Calculated properties

ScRh6P4 (P-6), (10-10) slab, top layer half a layer of Rh, then Rh and P by r2SCAN → surface energy averaged over both terminations 1.55 J m⁻², half the trace of the mean surface stress tensor (tensile positive) 0.5 N/m
Fe3NiAl4 (P2/m) by r2SCAN → net spin moment 0.0 μB/atom
Ti3Rh2Au3 (P-62m) by r2SCAN → L* 78, color coordinate a* -1, CIE b* 1, chroma C* 1
Al0.5Ga0.5N–Al0.625Ga0.375N heterointerface, coherently strained to (0001)-oriented Al0.5Ga0.5N by HSE06 + SOC (remark: this method failed a lab check: barrier for holes) → hole barrier from Al0.5Ga0.5N into Al0.625Ga0.375N 0.073 eV
CuSi2P3 (Cc) by r2SCAN → V_zz(Cu) -1.80 ×10²¹ V/m², copper electric field gradient (EFG) asymmetry parameter 0.96, size of the Cu NMR quadrupolar coupling C_Q 9.57 MHz, highest nuclear quadrupole resonance frequency of copper 5.46 MHz
Zn2SeTe (R3m), R3m order with 25% unlike pairs by AK13 → calculated bandgap energy 1.7 eV [lab value: ZnSe0.5Te0.5 (alloy, F-43m): band gap 2.12 eV]
ReFe5Ni (R3m) by PBEsol → atomic volume 11 Å³/atom
Ag2AuZn6 (C2/c) by r2SCAN → g(E_F) 0.25 per eV per atom